First-principles data

Formula	Symmetry	Theory	Atomisation energy per atom calculated with diffusion QMC [eV/atom]
LiSiB	P6$_3$mc	diffusion Monte Carlo on cohesion (with LDA's fixed nodes)	4.16